DFT results

compound  symmetry  theory  result
monoclinic Na<sub>4</sub>Ti<sub>5</sub>O<sub>12</sub>  C2/m  r²SCAN  average Bader volume of Na 8.3 Å^3; average Bader volume of Ti 7.0 Å^3; average Bader volume of O 14.5 Å^3
Ra2MgTeO6  Fm-3m  r²SCAN  average Bader volume of Ra 23.7 Å^3; average Bader volume of Mg 5.1 Å^3; average Bader volume of Te 8.5 Å^3; average Bader volume of O 13.5 Å^3
orthorhombic Mo<sub>3</sub>Mn<sub>3</sub>B<sub>8</sub>  Pmm2  r²SCAN  average Bader volume of Mo 11.6 Å^3; average Bader volume of Mn 9.2 Å^3; average Bader volume of B 7.7 Å^3
orthorhombic Ce<sub>2</sub>AcCuN<sub>4</sub>  Cmcm  r²SCAN  average Bader volume of Ce 16.4 Å^3; average Bader volume of Cu 11.2 Å^3; average Bader volume of Ac 22.4 Å^3; average Bader volume of N 14.3 Å^3
tetragonal Th<sub>2</sub>Zn  I4/mcm  r²SCAN  average Bader volume of Th 29.9 Å^3; average Bader volume of Zn 20.9 Å^3
orthorhombic Y<sub>2</sub>ZrAl  Imm2  r²SCAN  average Bader volume of Y 19.8 Å^3; average Bader volume of Zr 31.1 Å^3; average Bader volume of Al 32.7 Å^3
orthorhombic TiNb<sub>5</sub>  Cmmm  r²SCAN  average Bader volume of Ti 12.3 Å^3; average Bader volume of Nb 19.0 Å^3
cubic V  Pm-3n  r²SCAN  average Bader volume of V 13.5 Å^3
YPt7Sn2Ge2  I4/mmm  r²SCAN  average Bader volume of Y 12.0 Å^3; average Bader volume of Pt 21.5 Å^3; average Bader volume of Sn 21.2 Å^3; average Bader volume of Ge 16.7 Å^3
Ra2ScNbO6  Fm-3m  r²SCAN  average Bader volume of Ra 24.0 Å^3; average Bader volume of Sc 8.5 Å^3; average Bader volume of Nb 8.9 Å^3; average Bader volume of O 13.2 Å^3
orthorhombic LiAgUTe<sub>3</sub>  Cmcm  r²SCAN+rVV10  average Bader volume of Li 4.9 Å^3; average Bader volume of Ag 21.6 Å^3; average Bader volume of U 22.4 Å^3; average Bader volume of Te 42.4 Å^3
orthorhombic Ca<sub>3</sub>Ag<sub>2</sub>In<sub>9</sub>  Immm  r²SCAN  average Bader volume of Ca 15.7 Å^3; average Bader volume of Ag 23.6 Å^3; average Bader volume of In 28.3 Å^3